Calculated properties

Crystal, Symmetry, Theory, 450 nm reflectance [%], 550 nm reflectance [%], 633 nm reflectance [%], 650 nm reflectance [%]
tetragonal GaCo3Sc4, "P4/mmm, tetragonal", r2SCAN, 45, 43, 40, 40
cubic Ga2Nb3C, "P4_132, cubic", r2SCAN, 48, 55, 58, 59
orthorhombic Co3Fe5, "Cmmm, orthorhombic", r2SCAN, 53, 52, 54, 54
Ta2BSb, P63/mmc, r2SCAN, 43, 47, 56, 57
rhombohedral InZnAu4Mg2, "R-3m, rhombohedral", r2SCAN, 84, 83, 78, 77
monoclinic Pt3Si, -, r2SCAN, 51, 56, 56, 56
tetragonal Ir2MnW, "I4/mmm, tetragonal", r2SCAN, 59, 58, 57, 57
tetragonal Sn2AgLa5, "I4/mmm, tetragonal", r2SCAN, 48, 61, 60, 60